First-principles data

Formula, Space group, Case, Theory, Remark, Energy to exchange two nearby atoms [eV]
gamma-TeO2, -, "O/Te site exchange, charge: 0", r²SCAN, "ends as another defect, in which an exchanged atom lies far from the site that it was given", 6.26
Ba4La2RuSbO12, "C2/m, monoclinic", "Ru/Sb site exchange, charge: 0", r²SCAN, -, 0.02
Mn3Al9Si, "P63/mmc, hexagonal", "Al/Si site exchange, charge: 0", r²SCAN, -, 0.57
Zr2CS MAX phase, -, "C/S site exchange, charge: 0", r²SCAN, -, 3.54
Sr2RhO4, "I41/acd, tetragonal", "Rh/Sr site exchange, charge: 0", r²SCAN, -, 5.25